First-principles data

V3Se4 (C2/m, #12), copper dissolved at low concentration by DFT-r2SCAN (remark: it replaces V; with a chemical potential of -1.92 eV for the replaced atom) -> heat of solution from its element 0.22 eV
ScMg2Pd2 (C2/m, #12) by DFT-r2SCAN -> elastic constant (C11) 141 GPa, elastic constant (C12) 93.0 GPa, elastic constant (C13) 45.4 GPa, elastic constant (C22) 126 GPa, elastic constant (C23) 53.7 GPa, elastic constant (C33) 162 GPa
Zr3Pd2Zn (P4mm, #99) by DFT-r2SCAN -> electrons per atom (filled shells, Zr 4d) 3.1, band centre from the Fermi level (filled shells, Zr 4d) -1.77 eV, electrons per atom (filled shells, Pd 4d) 9.3, band centre from the Fermi level (filled shells, Pd 4d) -3.59 eV, electrons per atom (filled shells, Zn 3d) 9.9, band centre from the Fermi level (filled shells, Zn 3d) -7.44 eV
HfTi4In3 (P4/mmm, #123) by DFT-r2SCAN -> mean Bader basin volume (Hf) 20.5 Å³, mean Bader basin volume (Ti) 14.7 Å³, mean Bader basin volume (In) 25.3 Å³